r2SCAN+U+rVV10 run on Rb2MnSnCl6 [Fm-3m] finished: net magnetic moment = 0.00 μB per atom
LDA run on NbAl2Mn3 [P4/mmm] finished: net magnetic moment = 0.59 μB per atom
PBEsol run on HoCoGe2 [Cmcm] finished: net magnetic moment = 0.92 μB per atom
r2SCAN+rVV10 run on Zn3AsTe2 [P1] finished: net magnetic moment = 0.00 μB per atom
r2SCAN run on BaCa2Ag [Cmcm] finished: net magnetic moment = 0.07 μB per atom
r2SCAN run on AgPuTiS4 [Imma] finished: net magnetic moment = 0.71 μB per atom
r2SCAN+U run on Tl2ZnMnF6 [Fm-3m] finished: net magnetic moment = 0.00 μB per atom
r2SCAN run on Ti6N5 [C2/m] finished: net magnetic moment = 0.00 μB per atom
r2SCAN run on CrCo2Ni [P4/mmm] finished: net magnetic moment = 0.03 μB per atom
r2SCAN run on CuPt2S4 [Fd-3m] finished: net magnetic moment = 0.00 μB per atom
r2SCAN+U+rVV10 run on LiTlMnCl6 [P312] finished: net magnetic moment = 0.00 μB per atom
r2SCAN run on Yb4Mn2Sn5 [C2/m] finished: net magnetic moment = 0.00 μB per atom
r2SCAN run on AmS2O9 [P-1] finished: net magnetic moment = 0.25 μB per atom
r2SCAN run on CuCoP2O7 [C2], under an applied pressure of 8 GPa finished: net magnetic moment = 0.36 μB per atom
r2SCAN run on Fr2(HF2)F2 [P4/mmm] finished: net magnetic moment = 0.00 μB per atom
PBEsol run on MnAu2Zn [Fm-3m] finished: net magnetic moment = 0.97 μB per atom [experiment: MnAu2Zn (B2, Pm-3m): saturation moment per atom = 1.15 μB]